First-principles data

PtBi2 (Pnnm) by DFT (PBEsol) -> volume of the unit cell (Z = 2) 158.2 Å³
MnCr2SiSe6 (#146) by MACE-MPA-0 (machine-learned potential) -> unit cell volume (hexagonal axes) 611.5 Å³, number of atoms in the cell 30